DFT results

Calculations on Hf2 Se7 Sr3 in #139 with DFT (r2SCAN) yield a unit-cell volume of 686.8 Å³ and a number of formula units Z of 2.
With r²SCAN+SOC, we obtain for In1 S1 Se1 Ti1 in #160 a cell volume V (hexagonal axes) of 266.2 Å³, a number of atoms in the cell of 12 and a volume per atom of 22.18 Å³.
Calculations on Au2 Ca5 Tl4 in #55 with DFT (r2SCAN) yield a volume of the conventional unit cell (22 atoms) of 588.1 Å³.
Calculations on NaZn2AlSe4 in Fmm2 with PET-OMAD-S (machine-learned potential) yield a conventional cell volume (Z = 4) of 777.7 Å³.
Calculations on As1 Ba1 Cr1 F1 in #129 with DFT (r2SCAN) yield a conventional cell volume of 173.9 Å³, a number of formula units Z of 2 and a volume per atom of 21.74 Å³.
Calculations on NaMnMo2O8 in C2/c with PBE+U yield a unit cell volume of 582.2 Å³, a number of atoms in the cell of 48 and a volume per atom of 12.13 Å³.
Calculations on Ca1 Ce1 Cu1 Se3 in #63 with r²SCAN+rVV10 yield a unit cell volume (24 atoms) of 585.6 Å³ and a volume per atom of 24.40 Å³.
With DFT-PBEsol, we obtain for CoAl4 in I4/m a volume of the conventional unit cell of 138.9 Å³, a number of atoms in the cell of 10 and a volume per atom of 13.89 Å³.
With DFT-PBEsol, we obtain for NaLiZnS2 in P3m1 a unit-cell volume of 89.62 Å³ and a number of atoms in the cell of 5.
Calculations on MgZr2As3Cl in P4/mmm with DFT (r2SCAN) yield a cell volume (Z = 1) of 155.3 Å³ and a volume per atom of 22.19 Å³.
With HSEsol, we obtain for B2 Ba1 Co1 Ir1 in #119 a unit-cell volume (10 atoms) of 160.5 Å³.
With DFT (r2SCAN), we obtain for Ge1 S2 Sr1 in #166 a unit cell volume (hexagonal axes) of 287.2 Å³ and a number of formula units Z of 3.
With r²SCAN+U, we obtain for Cu4 O21 Sr7 Tc6 in #13 a volume of the conventional unit cell (76 atoms) of 967.5 Å³.
Calculations on cubic cadmium(II) telluride with PET-OMat-S (machine-learned potential) yield a unit cell volume of 291.0 Å³, a number of atoms in the cell of 8 and a volume per atom of 36.38 Å³.
Calculations on Pt6 Si4 Zr1 in #187 with DFT (r2SCAN) yield a unit cell volume (11 atoms) of 168.0 Å³ and a volume per atom of 15.28 Å³.
With rev-vdW-DF2, we obtain for aluminium monotelluride in #160 a unit cell volume (hexagonal axes) of 377.1 Å³ and a number of formula units Z of 6.